Calculated properties

With DFT-r2SCAN, we obtain for AuCu3-type Ge3U an energy of formation of -0.32 eV per atom. Measurements on it find a formation enthalpy of -25.5 kcal/mol, or -0.276 eV/atom (298 K).

With rev-vdW-DF2, we obtain for Se4TaW [P-6m2] an energy of formation of -0.67 eV per atom.